RuIrO3 (Pm) by r2SCAN meta-GGA -> mass per unit volume 10.21 g/cc, cohesive energy 5.28 eV/atom, electronic DOS g(EF) 0.455 per eV per atom
InCo5 (Cmmm) by r2SCAN meta-GGA -> real part of the dielectric constant at a wavelength of 633 nm -11, imaginary dielectric function ε2(633 nm) 16
Ni3Pt4Os (I4/mmm) by MACE-MPA-0 (machine-learned potential) -> volume 13.8 Å3/atom
PuNaFr2At6 (Fm-3m) by r²SCAN+rVV10 (remark: One compound that might be among its lowest competing phases, Na2PuAt6 (structure by analogy, space group P1, with 36 atoms in its primitive cell), went uncalculated, so the energy above the hull may be too low) -> E above hull 24 meV per atom